Calculated properties

At the r²SCAN+rVV10 level, CsKBr2F2 (space group I4mm) shows an electron occupation of the 2p subshell per fluorine atom of 5.8 and a VBM-referenced center of mass of the occupied F 2p partial DOS of -1.75 eV.
According to r2SCAN, YMn6In6 (space group #44) has an electron occupation of the 4d subshell per yttrium atom of 2.3, a centre of gravity of the occupied Y 4d states with respect to the Fermi energy of -2.28 eV, an electron occupation of the 3d subshell per manganese atom of 5.6, a centre of gravity of the occupied Mn 3d states with respect to the Fermi energy of -3.26 eV, an electron occupation of the 5s subshell per indium atom of 1.3 and a centre of gravity of the occupied In 5s states with respect to the Fermi energy of -5.81 eV.
According to r2SCAN, Pd$_{8}$InSi$_{2}$ (space group #12) has an electron occupation of the 3p subshell per silicon atom of 2.6 and a centre of gravity of the occupied Si 3p states with respect to the Fermi energy of -4.56 eV.
At the r²SCAN+rVV10 level, K$_{2}$NpI$_{6}$ (space group #148) shows an electron occupation of the 3p subshell per potassium atom of 6.0, a VBM-referenced center of mass of the occupied K 3p partial DOS of -12.84 eV, an electron occupation of the 6d subshell per neptunium atom of 2.3, an electron occupation of the 5f subshell per neptunium atom of 4.0, a VBM-referenced center of mass of the occupied Np 5f partial DOS of -0.56 eV and an electron occupation of the 5p subshell per iodine atom of 5.3.
At the r²SCAN+U+rVV10 level, Li$_{2}$MnBr$_{6}$ (space group #162) shows an electron occupation of the 3d subshell per manganese atom of 5.2, a VBM-referenced center of mass of the occupied Mn 3d partial DOS of -4.01 eV, an electron occupation of the 4p subshell per bromine atom of 5.4 and a VBM-referenced center of mass of the occupied Br 4p partial DOS of -1.65 eV.
According to r2SCAN, Ba$_{2}$Gd$_{2}$O$_{5}$ (space group #99) has an electron occupation of the 2p subshell per oxygen atom of 5.0 and a VBM-referenced center of mass of the occupied O 2p partial DOS of -1.60 eV.
At the r2SCAN level, TiNbGaN (space group #187) shows an electron occupation of the 3d subshell per titanium atom of 2.7, a centre of gravity of the occupied Ti 3d states with respect to the Fermi energy of -2.87 eV, an electron occupation of the 4d subshell per niobium atom of 3.9, a centre of gravity of the occupied Nb 4d states with respect to the Fermi energy of -3.23 eV, an electron occupation of the 4s subshell per gallium atom of 1.1 and a centre of gravity of the occupied Ga 4s states with respect to the Fermi energy of -6.63 eV.
According to r2SCAN, TlCeCuS$_{3}$ (space group #63) has an electron occupation of the 6s subshell per thallium atom of 1.9, a VBM-referenced center of mass of the occupied Tl 6s partial DOS of -4.28 eV, an electron occupation of the 6p subshell per thallium atom of 0.8, an electron occupation of the 5d subshell per cerium atom of 2.2, an electron occupation of the 4f subshell per cerium atom of 1.0 and a VBM-referenced center of mass of the occupied Ce 4f partial DOS of -1.00 eV.
According to r2SCAN, Na4Ho3BiO8 (space group R-3m) has an electron occupation of the 5d subshell per holmium atom of 1.3, a VBM-referenced center of mass of the occupied Ho 5d partial DOS of -3.14 eV, an electron occupation of the 6s subshell per bismuth atom of 1.7, a VBM-referenced center of mass of the occupied Bi 6s partial DOS of -8.17 eV, an electron occupation of the 6p subshell per bismuth atom of 1.4 and a VBM-referenced center of mass of the occupied Bi 6p partial DOS of -4.13 eV.
According to r2SCAN, Pd$_{2}$Se$_{3}$ (space group #12) has an electron occupation of the 4d subshell per palladium atom of 8.9, a centre of gravity of the occupied Pd 4d states with respect to the Fermi energy of -3.32 eV, an electron occupation of the 4p subshell per selenium atom of 4.3 and a centre of gravity of the occupied Se 4p states with respect to the Fermi energy of -3.57 eV.
At the r2SCAN level, RuB4 (space group Pmmn) shows an electron occupation of the 4d subshell per ruthenium atom of 7.0, a centre of gravity of the occupied Ru 4d states with respect to the Fermi energy of -4.25 eV, an electron occupation of the 2p subshell per boron atom of 2.3 and a centre of gravity of the occupied B 2p states with respect to the Fermi energy of -6.06 eV.
At the r2SCAN level, Sc$_{4}$TcTl$_{3}$ (space group #123) shows an electron occupation of the 3d subshell per scandium atom of 1.8, a centre of gravity of the occupied Sc 3d states with respect to the Fermi energy of -1.46 eV, an electron occupation of the 4d subshell per technetium atom of 6.4, a centre of gravity of the occupied Tc 4d states with respect to the Fermi energy of -1.38 eV, an electron occupation of the 6s subshell per thallium atom of 1.4 and a centre of gravity of the occupied Tl 6s states with respect to the Fermi energy of -7.07 eV.
At the r2SCAN level, Mg2Au5 (space group C2/c) shows an electron occupation of the 5d subshell per gold atom of 9.8 and a centre of gravity of the occupied Au 5d states with respect to the Fermi energy of -4.67 eV.
At the r2SCAN level, Sc$_{3}$CoPd$_{2}$ (space group #123) shows an electron occupation of the 3d subshell per scandium atom of 1.8, a centre of gravity of the occupied Sc 3d states with respect to the Fermi energy of -2.19 eV, an electron occupation of the 3d subshell per cobalt atom of 7.9, a centre of gravity of the occupied Co 3d states with respect to the Fermi energy of -2.04 eV, an electron occupation of the 4d subshell per palladium atom of 9.3 and a centre of gravity of the occupied Pd 4d states with respect to the Fermi energy of -3.68 eV.
According to r2SCAN, Sr$_{2}$Pd$_{4}$GaSn$_{3}$ (space group #115) has an electron occupation of the 4d subshell per palladium atom of 9.4, a centre of gravity of the occupied Pd 4d states with respect to the Fermi energy of -3.28 eV, an electron occupation of the 4s subshell per gallium atom of 1.4, a centre of gravity of the occupied Ga 4s states with respect to the Fermi energy of -6.14 eV, an electron occupation of the 4p subshell per gallium atom of 2.2 and a centre of gravity of the occupied Ga 4p states with respect to the Fermi energy of -2.64 eV.
At the r2SCAN level, Hf$_{4}$SnAsN$_{2}$ (space group #187) shows an electron occupation of the 4s subshell per arsenic atom of 1.4, a centre of gravity of the occupied As 4s states with respect to the Fermi energy of -11.93 eV, an electron occupation of the 4p subshell per arsenic atom of 3.7, a centre of gravity of the occupied As 4p states with respect to the Fermi energy of -3.76 eV, an electron occupation of the 2p subshell per nitrogen atom of 4.0 and a centre of gravity of the occupied N 2p states with respect to the Fermi energy of -5.96 eV.
At the r²SCAN+U level, KCu(CO$_{3}$)F (space group #26) shows an electron occupation of the 3p subshell per potassium atom of 6.0, a VBM-referenced center of mass of the occupied K 3p partial DOS of -11.38 eV, an electron occupation of the 3d subshell per copper atom of 9.2, a VBM-referenced center of mass of the occupied Cu 3d partial DOS of -3.50 eV, an electron occupation of the 2p subshell per carbon atom of 1.4 and a VBM-referenced center of mass of the occupied C 2p partial DOS of -6.20 eV.
According to r²SCAN+rVV10, LiGa$_{2}$SnBr$_{5}$ (space group #36) has an electron occupation of the 4p subshell per bromine atom of 5.4 and a VBM-referenced center of mass of the occupied Br 4p partial DOS of -2.38 eV.
According to r2SCAN, RbNiIO$_{6}$ (space group #149) has an electron occupation of the 2p subshell per oxygen atom of 4.9 and a VBM-referenced center of mass of the occupied O 2p partial DOS of -2.52 eV.
At the r²SCAN+rVV10 level, CsSrCuI4 (space group P21/m) shows an electron occupation of the 5p subshell per cesium atom of 6.0, a VBM-referenced center of mass of the occupied Cs 5p partial DOS of -8.46 eV, an electron occupation of the 3d subshell per copper atom of 9.9, a VBM-referenced center of mass of the occupied Cu 3d partial DOS of -1.00 eV, an electron occupation of the 5p subshell per iodine atom of 5.6 and a VBM-referenced center of mass of the occupied I 5p partial DOS of -2.48 eV.
According to r2SCAN, Hf2GeSi (space group P21/m) has an electron occupation of the 5d subshell per hafnium atom of 3.3, a centre of gravity of the occupied Hf 5d states with respect to the Fermi energy of -2.75 eV, an electron occupation of the 4s subshell per germanium atom of 1.2, a centre of gravity of the occupied Ge 4s states with respect to the Fermi energy of -9.76 eV, an electron occupation of the 4p subshell per germanium atom of 2.9 and a centre of gravity of the occupied Ge 4p states with respect to the Fermi energy of -3.94 eV.
According to r2SCAN, V$_{12}$Ga$_{3}$Ge (space group #47) has an electron occupation of the 3d subshell per vanadium atom of 4.0, a centre of gravity of the occupied V 3d states with respect to the Fermi energy of -1.48 eV, an electron occupation of the 4s subshell per gallium atom of 1.2, a centre of gravity of the occupied Ga 4s states with respect to the Fermi energy of -7.32 eV, an electron occupation of the 4p subshell per gallium atom of 2.7 and a centre of gravity of the occupied Ga 4p states with respect to the Fermi energy of -2.86 eV.
According to r2SCAN, SrRhGe2Si (space group I4mm) has an electron occupation of the 4d subshell per rhodium atom of 8.5, a centre of gravity of the occupied Rh 4d states with respect to the Fermi energy of -2.86 eV, an electron occupation of the 4s subshell per germanium atom of 1.5, a centre of gravity of the occupied Ge 4s states with respect to the Fermi energy of -8.33 eV, an electron occupation of the 4p subshell per germanium atom of 2.8 and a centre of gravity of the occupied Ge 4p states with respect to the Fermi energy of -3.25 eV.
At the r²SCAN+U+rVV10 level, TlAg$_{2}$MnBr$_{6}$ (space group #146) shows an electron occupation of the 6s subshell per thallium atom of 2.0, a centre of gravity of the occupied Tl 6s states with respect to the Fermi energy of -3.72 eV, an electron occupation of the 6p subshell per thallium atom of 0.9, an electron occupation of the 4d subshell per silver atom of 9.8, a centre of gravity of the occupied Ag 4d states with respect to the Fermi energy of -3.03 eV and an electron occupation of the 3d subshell per manganese atom of 5.2.
According to r2SCAN, HfCoNiCu (space group #47) has an electron occupation of the 3d subshell per copper atom of 9.6 and a centre of gravity of the occupied Cu 3d states with respect to the Fermi energy of -4.05 eV.
According to r2SCAN, LiPaPN (space group #129) has an electron occupation of the 6d subshell per protactinium atom of 2.1, a VBM-referenced center of mass of the occupied Pa 6d partial DOS of -4.17 eV, an electron occupation of the 5f subshell per protactinium atom of 1.6, a VBM-referenced center of mass of the occupied Pa 5f partial DOS of -2.38 eV, an electron occupation of the 3p subshell per phosphorus atom of 4.1 and a VBM-referenced center of mass of the occupied P 3p partial DOS of -2.02 eV.
According to r2SCAN, Sr$_{2}$InGa$_{3}$Al$_{4}$ (space group #115) has an electron occupation of the 4p subshell per gallium atom of 2.5, a centre of gravity of the occupied Ga 4p states with respect to the Fermi energy of -3.06 eV, an electron occupation of the 3p subshell per aluminum atom of 2.2 and a centre of gravity of the occupied Al 3p states with respect to the Fermi energy of -3.49 eV.
According to r2SCAN, La2Rh4GeAs3 (space group P-4m2) has an electron occupation of the 4p subshell per arsenic atom of 3.4 and a centre of gravity of the occupied As 4p states with respect to the Fermi energy of -4.25 eV.
According to r²SCAN+rVV10, La$_{2}$PtP (space group #166) has an electron occupation of the 5d subshell per lanthanum atom of 2.0, a centre of gravity of the occupied La 5d states with respect to the Fermi energy of -2.89 eV, an electron occupation of the 4f subshell per lanthanum atom of 0.2, a centre of gravity of the occupied La 4f states with respect to the Fermi energy of -2.46 eV, an electron occupation of the 5d subshell per platinum atom of 9.0 and a centre of gravity of the occupied Pt 5d states with respect to the Fermi energy of -3.62 eV.
According to r2SCAN, ScPt$_{6}$Sb (space group #123) has an electron occupation of the 5p subshell per antimony atom of 3.0 and a centre of gravity of the occupied Sb 5p states with respect to the Fermi energy of -6.01 eV.
According to r²SCAN+rVV10, C$_{22}$H$_{14}$BrN$_{3}$ (space group #9) has an electron occupation of the 4p subshell per bromine atom of 5.0 and a VBM-referenced center of mass of the occupied Br 4p partial DOS of -2.55 eV.
At the r2SCAN level, K$_{4}$BaGe$_{3}$O$_{9}$ (space group #5) shows an electron occupation of the 3p subshell per potassium atom of 6.0, a VBM-referenced center of mass of the occupied K 3p partial DOS of -11.69 eV, an electron occupation of the 5p subshell per barium atom of 5.9, a VBM-referenced center of mass of the occupied Ba 5p partial DOS of -9.90 eV, an electron occupation of the 4s subshell per germanium atom of 0.6 and a VBM-referenced center of mass of the occupied Ge 4s partial DOS of -6.57 eV.